First-principles data

We ran LDA on AsTe in I4/mmm, no. 139 and found that its volume of the unit cell is 210.2 Å³ and its number of formula units Z is 4. When MgYAgCu in F4̄3m, no. 216 is calculated with r²SCAN, the volume of the unit cell (Z = 4) is 315.2 Å³. When Cu3ScAl2O6 in C2/m is calculated with PET-OMAD-S (machine-learned potential), the volume of the unit cell is 257.9 Å³ and the number of atoms in the cell is 24. We ran r²SCAN on LiRh₃O₆ in Pnnm, no. 58 and found that its volume of the unit cell (20 atoms) is 196.4 Å³. When HfSi5N8 in I-4 is calculated with PET-OMat-S (machine-learned potential), the volume of the unit cell is 299.1 Å³, the number of formula units Z is 2 and the volume per atom is 10.68 Å³. When Hf₂RuAl₃ in P6₃/mmc, no. 194 is calculated with PBEsol, the volume of the unit cell is 197.6 Å³, the number of atoms in the cell is 12 and the volume per atom is 16.47 Å³. When Au₂In₃Sb in P4̄m2, no. 115 is calculated with r²SCAN, the volume of the unit cell is 146.9 Å³ and the number of atoms in the cell is 6. We ran r2SCAN+rVV10 on NpO₃F in Immm, no. 71 and found that its volume of the unit cell (10 atoms) is 144.9 Å³. When TiMoN₂ in P6̄m2, no. 187 is calculated with PET-OMat-S (machine-learned potential), the volume of the unit cell (4 atoms) is 39.71 Å³ and the volume per atom is 9.927 Å³. When Mg₃SbP in C2/m, no. 12 is calculated with HSE06+D3, the volume of the unit cell (Z = 4) is 472.6 Å³. When CsTe₂O₆ in R3̄m, no. 166 is calculated with HSE06, the volume of the unit cell (hexagonal axes) is 847.8 Å³ and the number of formula units Z is 6. When Nb₂Co₃Si in P6₃/mmc, no. 194 is calculated with PET-OMat-S (machine-learned potential), the volume of the unit cell is 154.3 Å³, the number of formula units Z is 2 and the volume per atom is 12.86 Å³.